DFT results

formula  space group  functional  total-energy difference E − E(ordered I-42m) [meV atom⁻¹]
NaCuIn2Se4  #40  PBEsol+D3(BJ)  50.24